{"formula": "AgBiK2", "sg": "Cmcm, orthorhombic", "case": "(110) surface, K termination above Bi, from the bulk band edges", "xc": "r2SCAN+rVV10", "conduction band minimum below the vacuum level [eV]": 1.61}
{"formula": "MnMoO6Sr2", "sg": "I4/m, tetragonal", "case": "(100) surface, a half-occupied layer of O termination above a half-occupied layer of O and Sr2MnMoO2, from the bulk band edges", "xc": "r2SCAN+U", "conduction band minimum below the vacuum level [eV]": 3.48}
{"formula": "AsCa2O12W2Y", "sg": "I41/a, tetragonal", "case": "(116) surface, O termination above O, O and O, from the bulk band edges", "xc": "HSE06", "conduction band minimum below the vacuum level [eV]": 3.31}
{"formula": "AtBrMg", "sg": "C2/m, monoclinic", "case": "2D sheet, 2 layers", "xc": "PBEsol", "conduction band minimum below the vacuum level [eV]": 3.01}